1. WMoCr4S4Se8 (space group Cm, monoclinic): rVV10 (remark: doubtful) volume of the unit cell 714.3 Å³, number of formula units Z 2, volume per atom 19.84 Å³
2. WRe2 (space group Fmmm): PBEsol unit cell volume 180.1 Å³, number of formula units Z 4, volume per atom 15.01 Å³
3. GaIn4AsSb4 (space group Imm2, orthorhombic): PET-OMat-S (machine-learned potential) volume of the unit cell (20 atoms) 675.5 Å³
4. AlNi2Si3 (space group C222_1, orthorhombic): HSE06 cell volume 308.2 Å³, number of atoms in the cell 24
5. TaHf12Sr4TlO32 (space group R-3, rhombohedral): HSE06 unit-cell volume (hexagonal axes, Z = 3) 1890 Å³, volume per atom 12.60 Å³
6. Cu2Be (space group Fd-3m): r2SCAN unit-cell volume (Z = 32) 992.6 Å³
7. NbTaLiNaO6 (space group R3, rhombohedral): SevenNet-0 (machine-learned potential) volume of the unit cell (hexagonal axes) 354.4 Å³, number of atoms in the cell 30, volume per atom 11.81 Å³
8. FeSc2 (space group I4/mcm, tetragonal): PET-OMAD-S (machine-learned potential) unit cell volume 213.9 Å³, number of formula units Z 4